Within DFT (PBEsol), Co6PbSb (cobalt lead antimonide) (space group P4/mmm) (remark: another spin order may be lower) is found to have a net magnetic moment of 5.43 μB per formula unit.
Ta2Fe21B6 (space group Fm-3m) was studied in DFT (r2SCAN), where its net magnetic moment equals 47.12 μB per formula unit.
Within DFT (r2SCAN), the Sr-Rh-Cd compound SrRhCd (space group P2_1/c) is found to have a net magnetic moment of 0.00 μB per formula unit.
Within r2SCAN+rVV10, LiSbTeO6 (space group P312) is found to have a net magnetic moment of 0.00 μB per formula unit.
Cu2Hg2SnSe5 (space group P21212) was studied in r2SCAN+rVV10, where its net magnetic moment equals 0.00 μB per formula unit.
Within r2SCAN+rVV10, CaPb3Se4 (calcium lead selenide) (space group Pm-3m) is found to have a net magnetic moment of 0.00 μB per formula unit.
MnReO5 (space group P21/c) was studied in DFT (r2SCAN), where its net magnetic moment equals 0.00 μB per formula unit.
Within r2SCAN+U, CuCo2O4 (copper cobaltite) (space group P-1) is found to have a net magnetic moment of 0.00 μB per formula unit.
Within r2SCAN+rVV10, BaIn (space group Cmcm) is found to have a net magnetic moment of 0.00 μB per formula unit.
the Hf-Ni-Zn compound HfNi6Zn (space group P-6m2) was studied in WC, where its net magnetic moment equals 0.00 μB per formula unit.
Within v2-sregTM, the Fe-Pd-Cu-Pt compound Fe2Pd4CuPt (space group Cmmm) (remark: another spin order may be lower) is found to have a net magnetic moment of 7.76 μB per formula unit.
SrPd3Rh4O12 (space group Im-3) was studied in DFT (r2SCAN), where its net magnetic moment equals 2.07 μB per formula unit.
BiZnF6 (bismuth zinc fluoride) (space group P-31c) was studied in DFT (r2SCAN), where its net magnetic moment equals 0.25 μB per formula unit.
Within r2SCAN+rVV10, Na2HgSnTe4 (space group I-42m) is found to have a net magnetic moment of 0.00 μB per formula unit.
SrCa2Ni9 (space group R-3m) was studied in DFT (r2SCAN), where its net magnetic moment equals 3.09 μB per formula unit.
Within DFT (r2SCAN), Cs2Li2PuO4 (space group C2/m) is found to have a net magnetic moment of 0.00 μB per formula unit.